DFT results

bixbyite scandium oxide, (N$_{\mathrm{O}}$ + V$_{\mathrm{Sc}}$) complex | DFT (r2SCAN) | E$_{bind}$ (N$_{\mathrm{O}}$[4+] + V$_{\mathrm{Sc}}$[0] ⇌ (N$_{\mathrm{O}}$-V$_{\mathrm{Sc}}$)[4+], isolated defects minus complex): 4.91 eV | E$_{bind}$ (N$_{\mathrm{O}}$[2+] + V$_{\mathrm{Sc}}$[0] ⇌ (N$_{\mathrm{O}}$-V$_{\mathrm{Sc}}$)[2+], isolated defects minus complex): 5.36 eV | E$_{bind}$ (N$_{\mathrm{O}}$[1+] + V$_{\mathrm{Sc}}$[0] ⇌ (N$_{\mathrm{O}}$-V$_{\mathrm{Sc}}$)[1+], isolated defects minus complex): 4.97 eV | E$_{bind}$ (N$_{\mathrm{O}}$[0] + V$_{\mathrm{Sc}}$[0] ⇌ (N$_{\mathrm{O}}$-V$_{\mathrm{Sc}}$)[0], isolated defects minus complex): 4.32 eV | E$_{bind}$ (N$_{\mathrm{O}}$[0] + V$_{\mathrm{Sc}}$[3-] ⇌ (N$_{\mathrm{O}}$-V$_{\mathrm{Sc}}$)[3-], isolated defects minus complex): 0.16 eV | E$_{bind}$ (N$_{\mathrm{O}}$[1-] + V$_{\mathrm{Sc}}$[3-] ⇌ (N$_{\mathrm{O}}$-V$_{\mathrm{Sc}}$)[4-], isolated defects minus complex): -1.38 eV
diamond cubic Si (space group Fd-3m), Au on Si's site next to interstitial C | hybrid DFT (HSE06) (remark: Au_Si–C_i(-1) can rearrange into a lower defect; Au_Si–C_i can rearrange into a lower defect) | E$_{bind}$ (Au$_{\mathrm{Si}}$[1-] + C$_{\mathrm{i}}$[0] ⇌ (Au$_{\mathrm{Si}}$-C$_{\mathrm{i}}$)[1-], isolated defects minus complex): 1.59 eV
zincblende silicon carbide, (Al$_{\mathrm{Si}}$ + N$_{\mathrm{C}}$) complex | DFT (r2SCAN) | E$_{bind}$ (Al$_{\mathrm{Si}}$[1-] + N$_{\mathrm{C}}$[1+] ⇌ (Al$_{\mathrm{Si}}$-N$_{\mathrm{C}}$)[0], isolated defects minus complex): 1.04 eV
rhombohedral lanthanum aluminate (space group R$\bar{3}$c, no. 167), (Si$_{\mathrm{Al}}$ + Si$_{\mathrm{Al}}$) complex | DFT (r2SCAN) | E$_{bind}$ (Si$_{\mathrm{Al}}$[1+] + Si$_{\mathrm{Al}}$[1+] ⇌ (Si$_{\mathrm{Al}}$-Si$_{\mathrm{Al}}$)[2+], isolated defects minus complex): -0.22 eV
zincblende indium phosphide, (Mg$_{\mathrm{In}}$ + V$_{\mathrm{P}}$) complex | DFT (r2SCAN) | E$_{bind}$ (Mg$_{\mathrm{In}}$[1-] + V$_{\mathrm{P}}$[3+] ⇌ (Mg$_{\mathrm{In}}$-V$_{\mathrm{P}}$)[2+], isolated defects minus complex): 0.98 eV | E$_{bind}$ (Mg$_{\mathrm{In}}$[1-] + V$_{\mathrm{P}}$[1+] ⇌ (Mg$_{\mathrm{In}}$-V$_{\mathrm{P}}$)[0], isolated defects minus complex): 0.55 eV
alpha-quartz silica, (As$_{\mathrm{Si}}$ + F$_{\mathrm{i}}$) complex | PBE0 (remark: F_i can rearrange into a lower defect) | E$_{bind}$ (As$_{\mathrm{Si}}$[1+] + F$_{\mathrm{i}}$[0] ⇌ (As$_{\mathrm{Si}}$-F$_{\mathrm{i}}$)[1+], isolated defects minus complex): 0.01 eV | E$_{bind}$ (As$_{\mathrm{Si}}$[1+] + F$_{\mathrm{i}}$[1-] ⇌ (As$_{\mathrm{Si}}$-F$_{\mathrm{i}}$)[0], isolated defects minus complex): 1.85 eV
Si2N2O (space group Cmc21), C on N's site next to interstitial H | DFT (r2SCAN) (remark: C_N–H_i(-2) is lower with its parts further apart) | E$_{bind}$ (C$_{\mathrm{N}}$[1-] + H$_{\mathrm{i}}$[1-] ⇌ (C$_{\mathrm{N}}$-H$_{\mathrm{i}}$)[2-], isolated defects minus complex): -0.61 eV
zincblende gallium arsenide, (B$_{\mathrm{Ga}}$ + V$_{\mathrm{Ga}}$) complex | DFT (r2SCAN) (remark: B_Ga–v_Ga can rearrange into a lower defect; v_Ga can rearrange into a lower defect) | E$_{bind}$ (B$_{\mathrm{Ga}}$[0] + V$_{\mathrm{Ga}}$[1-] ⇌ (B$_{\mathrm{Ga}}$-V$_{\mathrm{Ga}}$)[1-], isolated defects minus complex): 0.07 eV | E$_{bind}$ (B$_{\mathrm{Ga}}$[0] + V$_{\mathrm{Ga}}$[2-] ⇌ (B$_{\mathrm{Ga}}$-V$_{\mathrm{Ga}}$)[2-], isolated defects minus complex): 0.08 eV | E$_{bind}$ (B$_{\mathrm{Ga}}$[0] + V$_{\mathrm{Ga}}$[3-] ⇌ (B$_{\mathrm{Ga}}$-V$_{\mathrm{Ga}}$)[3-], isolated defects minus complex): 0.03 eV